Calculations on Tl4Ni3PdO14 (R-3m) (temperature: 300) with r2SCAN+U yield a largest principal value of the r2SCAN+U BTE lattice thermal conductivity tensor at 300 K of 4.56 W/(m K), an average κ$_L$ at 300 K without isotope scattering (r2SCAN+U, phonon BTE) of 4.47 W/(m K), a four-phonon scattering fraction for heat-carrying modes at 300 K from the Boltzmann transport equation with r2SCAN+U of 16.5 %, a Λ$_{50}$ (r2SCAN+U phonon BTE, 300 K) of 23.6 nm, a lattice thermal conductivity along the a axis at 300 K from the Boltzmann transport equation with r2SCAN+U of 4.39 W/(m K) and a lattice contribution to the thermal conductivity along b at 300 K (Peierls–Boltzmann equation, r2SCAN with a Hubbard U correction) of 4.39 W/(m K).